Crystal; Space group; Functional; Remark; Result
cesium plutonium bromide Cs4PuBr6; Cmce; r²SCAN+U; -; bromine 4p band centre (filled states only, valence band top at zero) -4.84 eV
C14H20Cl2N4O4; P-1; r²SCAN+rVV10; -; "shear elastic modulus 4.6 GPa; E 12.3 GPa; Poisson's coefficient ν 0.35; ρ_calc 1.51 g/cm3; bulk modulus of elasticity 11.9 GPa; A_U 12"
Y3SbO3; C2/m; r2SCAN; -; "average on-site force constant of Y 181 N/m; average on-site force constant of Sb 93 N/m; average on-site force constant of O 149 N/m"
Sc-Ni-Au compound Sc3Ni2Au; P4/mmm; r2SCAN; metallic, and in good metals electrons carry most of the heat; "bulk/shear modulus ratio 2.68; longitudinal sound velocity 4.86 km s⁻¹; transverse elastic wave velocity v_t 2.43 km s⁻¹; mean sound speed 2.72 km s⁻¹; Debye temperature 316 K; κ_L,min 0.82 W/(m K)"